Sc3Hf3FeBi2 (P-62m, No. 189); r2SCAN; magnetisation 0.18 T; spin polarisation at Fermi level 49 %
NaInZrF6 (P312, No. 149); HISS; calculated smallest direct gap 5.968 eV; shear modulus (Hill average) 7.14 GPa; Young's modulus (Hill average) 19.19 GPa; elastic constant C11 38.89 GPa; elastic constant C12 23.07 GPa; elastic constant C13 13.49 GPa
CsErCdTe3 (Cmcm, No. 63); HSEsol (remark: 4f levels left out); calculated least direct gap 2.18 eV; calculated band gap with spin-orbit coupling 1.85 eV
T′-phase lanthanum copper oxide, +3% (110) biaxial strain, out-of-plane dimension fixed; HISS; lowest optical phonon at the zone centre (negative if imaginary) 101.4 cm⁻¹
lithium ditellurite (P21/c, No. 14); r²SCAN+rVV10; layer thickness between outermost nuclei 6.53 Å; layer spacing in the crystal 8.61 Å; shortest contact between layers 2.92 Å
PuGeF7 (P21, No. 4); HSE06; calculated band gap 3.67 eV
Ag14AuSn (Amm2, No. 38); r2SCAN; states at Fermi level with spin-orbit coupling 0.31 per eV per atom
MnSc3S6 (R3, No. 146); r2SCAN; field gradient Vzz (Mn) -0.10 ×10²¹ V/m²; field gradient's asymmetry (Mn) 0.00; quadrupole coupling size (Mn) 0.807 MHz; highest NQR line (Mn) 0.242 MHz
Sr3ErRhO6 (R-3c, No. 167); r2SCAN; electron density of states mass 14 m_e; effective density of conduction states at 300 K 1.3e+21 per cm³; distance to the next conduction band 0.00 eV; hole mass 5.1 m_e; hole density of states mass 10 m_e; effective density of valence states at 300 K 8.4e+20 per cm³
calcite-type zinc(II) carbonate, for T = 300 K; r2SCAN; cubic forces at classical thermal displacements percent of harmonic 13; four phonon percent of heat carrying phonons scattering 8; tunnelling percent of conductivity 7
huntite-type thulium aluminium borate, p-type conduction; HSE06 (remark: The holes are so heavy that they may hop rather than move in bands, which the calculation assumes); Seebeck coefficient at 300 K (doping 1e+18 per cm³) 829 μV/K; Seebeck coefficient at 300 K (doping 1e+19 per cm³) 631 μV/K; Seebeck coefficient at 300 K (doping 1e+20 per cm³) 433 μV/K; Seebeck coefficient at 300 K (doping 1e+21 per cm³) 234 μV/K
Ta6RhAu (Pm-3, No. 200); r2SCAN; shear modulus 104 GPa; Young's modulus 271 GPa; Poisson ratio 0.30; density 16.6 g/cm³; hydrostatic bulk modulus 227 GPa; universal anisotropy index 0.69
Rb4PbNp3O12 (Im-3m, No. 229); r2SCAN; volume 16.6 Å³ per atom
Ca6MgCd3In2 (I4mm, No. 107), cell parameters taken from Ca6MgCd3Al2; SevenNet-0 (machine-learned potential); lowest optical phonon at the zone centre (negative if imaginary) 37.03 cm⁻¹
C10H26O6P2Sn (P-1, No. 2), p-type conduction; r²SCAN + SOC; Seebeck coefficient at 900 K (doping 1e+18 per cm³) 747 μV/K; Seebeck coefficient at 900 K (doping 1e+19 per cm³) 549 μV/K; Seebeck coefficient at 900 K (doping 1e+20 per cm³) 350 μV/K; Seebeck coefficient at 900 K (doping 1e+21 per cm³) 147 μV/K
Cs5CuAs2 (R-3m, No. 166); r2SCAN; electron effective mass 0.44 electron masses